Q: What does r²SCAN give for Mg$_4$PdCu in I422?
A: The states at the Fermi level per eV per atom of its element (Pd 4d) is 0.16 and the states at the Fermi level per eV per atom of its element (Cu 3d) is 0.074.

Q: What does Boltzmann equation in PET-OMat, on a structure that the potential relaxed and DFT didn't, with Cu's mass set to 197 give for GdCuO$_2$ in R$\bar{3}$m (temperature: 300, mass of: Cu, mass: 197.0) (remark: without scattering by spins)?
A: The mean lattice thermal conductivity at 300 K by the Boltzmann equation in a learned potential, with one element's mass changed is 11.19 W/(m K), the lattice thermal conductivity in its best direction at 300 K by the Boltzmann equation in a learned potential, with one element's mass changed is 14.51 W/(m K), the lattice thermal conductivity in its worst direction at 300 K by the Boltzmann equation in a learned potential, with one element's mass changed is 9.53 W/(m K), the ratio of the best direction's lattice thermal conductivity to the worst's at 300 K by the Boltzmann equation in a learned potential, with one element's mass changed is 1.52, the mean lattice thermal conductivity with one isotope of each element at 300 K by the Boltzmann equation in a learned potential, with one element's mass changed is 11.51 W/(m K) and the lattice thermal conductivity along a at 300 K by the Boltzmann equation in a learned potential, with one element's mass changed is 9.53 W/(m K).

Q: What does r²SCAN give for Gd4N2Se3 in C2/m?
A: The largest spin moment within a sphere is 6.84 μB.

Task: estimate the r²SCAN result for the (010) face of γ-B (terminated by B (out of 3 B) over 2 B (out of 3 B), 2 B, 2 B, 2 B, 2 B, 3 B, 3 B and 2 B).
Answer: surface energy 3.09 J/m²